DFT results

monoclinic Zr8C3N2(221) surface (C2/m, no. 12) by r2SCAN+rVV10 → vacuum work function 3.5 eV
monoclinic Sr-Zn-Sn compound SrZn2Sn2(010) surface (P21/m, no. 11), 9.0 Å thick by HSE → vacuum work function 3.8 eV
C15 HfW2(110) surface, top layer a half layer of W, then HfW by r²SCAN → vacuum work function 3.9 eV
TiTaN2 (P4/mmm), (110) surface by r²SCAN → vacuum work function 2.9 eV
CaCu2Al5 (Immm), (011) surface, ending in Al over Cu by r²SCAN → vacuum work function 4.5 eV
Ta4VMn5 (P4/mmm), (100) surface, ending in 5 Mn over Ta4V by r²SCAN → vacuum work function 3.6 eV
orthorhombic Mg-Ti-Zn compound MgTi3Zn4(001) surface (Pmmm, no. 47), top layer TiZn, then TiZn and TiZn by r²SCAN → vacuum work function 3.9 eV
cubic U-Mn compound UMn(211) surface (Fd-3m, no. 227) by r²SCAN → vacuum work function 3.5 eV
MoTe2, sheet, +1.6% biaxial strain in its plane by AM05 → vacuum work function 4.5 eV